Q: What does r2SCAN+rVV10 give for the orthorhombic DySBr (013) surface in Pmmn (Br termination above half a layer of S, Dy and Br)?
A: The shift of the outer Br atoms toward the vacuum, relative to the slab midplane is -0.07 Å.

Q: What does DFT (r2SCAN) give for the monoclinic Ba3LaPt2O9 (110) surface in C2/c (BaO (out of BaPtO) termination above Ba (out of BaPt), O, 2 O, Pt (out of BaPt), Pt (out of BaPtO) and 2 O)?
A: The shift of the outer Ba atoms toward the vacuum, relative to the slab midplane is -0.28 Å and the shift of the outer O atoms toward the vacuum, relative to the slab midplane is -0.04 Å.

Task: estimate the DFT (r2SCAN) result for the monoclinic Ir3Si5 (010) surface in P2_1/c (half a layer of Ir2Si2 termination above Si, 2 Ir, Si, Si, 2 Si, 2 Ir, Si, Si, Ir, 2 Si, 2 Si, Ir, Si, Si, 2 Ir, 2 Si, Si, Si, 2 Ir, Si, Ir2Si2 and Si).
Answer: shift of the outer Ir atoms toward the vacuum, relative to the slab midplane -0.16 Å and shift of the outer Si atoms toward the vacuum, relative to the slab midplane -0.26 Å

Q: What does DFT (r2SCAN) give for the hexagonal CoNb3S6 (0001) surface in P6_322 (half a layer of Co termination above 3 S)?
A: The shift of the outer Co atoms toward the vacuum, relative to the slab midplane is -0.38 Å.

Task: estimate the DFT (r2SCAN) result for the orthorhombic zinc gallate (011) surface in Imma (half a layer of Zn2Ga termination above O).
Answer: shift of the outer Zn atoms toward the vacuum, relative to the slab midplane -0.70 Å and shift of the outer Ga atoms toward the vacuum, relative to the slab midplane -1.66 Å

Task: estimate the DFT (r2SCAN) result for the monoclinic Y2Sc3Rh2 (100) surface in C2/m (half a layer of Sc termination above Sc and YRh).
Answer: shift of the outer Sc atoms toward the vacuum, relative to the slab midplane -0.19 Å

Q: What does DFT (r2SCAN) give for the FeB-type lanthanum monosilicide (100) surface (La termination above Si)?
A: The shift of the outer La atoms toward the vacuum, relative to the slab midplane is -0.15 Å.

Task: estimate the r2SCAN+rVV10 result for the cubic lead polonide (110) surface in Fm-3m (half a layer of PbPo termination above PbPo).
Answer: shift of the outer Pb atoms toward the vacuum, relative to the slab midplane -0.39 Å and shift of the outer Po atoms toward the vacuum, relative to the slab midplane 0.03 Å